DFT results

Q: What does HISS give for Zr5Hg [P4/mmm]?
A: The wavenumber of the lowest-lying optical phonon at the Brillouin zone centre (negative if imaginary) is 71.28 cm⁻¹.